DFT results

r2SCAN+rVV10 predicts that Na3Ce3ThS8 (R-3m) has a conventional cell volume (hexagonal axes, Z = 3) of 1178 Å³.

EAM (force field) gives ZrCo2Ni4 (I4/mmm) a cell volume (14 atoms) of 170.0 Å³.

HISS gives alpha-Ti3AlC2 a cell volume (Z = 2) of 148.4 Å³.

MACE-MPA-0 (machine-learned potential) gives Ta2Al3 (I4/mmm) a volume of the unit cell (Z = 2) of 165.4 Å³.

BLYP predicts that ordered Ga0.5Al0.5As0.25Sb0.75 (P3m1) has a unit cell volume of 242.4 Å³ and a number of atoms in the cell of 8.

DFT (PBE) predicts that Al6PAs3Sb2 (P3m1) has a volume of the unit cell of 239.3 Å³ and a number of formula units Z of 1.

EAM (force field) gives L12-ordered Pt3Co a unit cell volume of 55.80 Å³, a number of formula units Z of 1 and a volume per atom of 13.95 Å³.

DFT (r2SCAN) gives CaSnTi2O6 (P4mm) a volume of the conventional unit cell (Z = 1) of 127.2 Å³.

HISS gives Ca3SeC3 (P-6m2) a cell volume V of 132.6 Å³, a number of formula units Z of 1 and a volume per atom of 18.94 Å³.

DFT (PBEsol) gives Pb2SnZnS4 (Pm) a conventional cell volume (Z = 1) of 215.3 Å³.

DFT (r2SCAN) predicts that tetragonal GeO2 has a unit cell volume (Z = 2) of 55.83 Å³ and a volume per atom of 9.306 Å³.

AM05 gives KCdI2Br (P4/mmm) a unit cell volume (Z = 1) of 192.9 Å³ and a volume per atom of 38.57 Å³.

PET-OMat-S (machine-learned potential) gives HfSi2O6 (C222) a volume of the unit cell (Z = 2) of 309.9 Å³.

DFT (PBEsol) gives CdHgSeTe (P3m1) a volume of the unit cell of 126.2 Å³ and a number of formula units Z of 1.

r2SCAN+rVV10 gives Cs2LiGaP2 (Ibam) a conventional cell volume (Z = 4) of 640.6 Å³.

PET-OMat-S (machine-learned potential) predicts that Pd3Sn (Fm-3m) has a volume of the unit cell of 264.1 Å³ and a number of formula units Z of 4.

MACE-MPA-0 (machine-learned potential) predicts that SiC (P-6m2) has a unit-cell volume (Z = 2) of 43.74 Å³.

r2SCAN0 predicts that InGaAlVAs4 (Pm) has a cell volume of 193.3 Å³ and a number of formula units Z of 1.

DFT (r2SCAN) predicts that Mn4C2AsCl (P-6m2) has a unit-cell volume (Z = 1) of 97.47 Å³ and a volume per atom of 12.18 Å³.

DFT (r2SCAN) predicts that Y3Ni2Ge3Si (P-62m) has a conventional cell volume of 171.6 Å³ and a number of formula units Z of 1.

rVV10 predicts that Zr3TiP2Se4 (Pm) has a conventional cell volume of 221.0 Å³ and a number of formula units Z of 1.

PET-OMat-S (machine-learned potential) predicts that Y2TiAlO6 (Fm-3m) has a unit-cell volume (Z = 4) of 440.4 Å³.

SOGGA11 gives Sr2YScAu4Zn4 (C2/m) a unit cell volume of 570.3 Å³ and a number of formula units Z of 2.

DFT (r2SCAN) gives MnAl12 (Im-3) a cell volume V (Z = 2) of 407.4 Å³.